DFT results

compound, space group, case, theory, remark, result
CoTiSi, Pnma, (210)-oriented surface, r2SCAN, "on (210), N next to Co and Ti, H to Co", "Ea(NH3* dissociation, r2SCAN) 0.85 eV; transition-state (TS) energy for NH3 splitting at the r2SCAN level -0.43 eV"
TaZr3N4, R-3m, (01-18)-oriented surface, r2SCAN, "on (01−18), nearest to N and Ta", "Ea(NH3* dissociation, r2SCAN) 0.83 eV; r2SCAN dissociative adsorption energy of NH3 (adjacent fragments) -0.29 eV; transition-state (TS) energy for NH3 splitting at the r2SCAN level -0.088 eV"
Cu4EuP3, P4/mmm, (102)-oriented surface, r2SCAN, "on (102), N next to Eu, H to Eu and P", "Ea(NH3* dissociation, r2SCAN) 1.41 eV; Ea(NH3(g) dissociative adsorption, r2SCAN) 0.59 eV; transition-state (TS) energy for NH3 splitting at the r2SCAN level 0.589 eV"